1. NiAl(110)/TaN(001) (rock salt structure) stack: r2SCAN+rVV10 contact angle 75.2 degrees, spacing 2.05 Å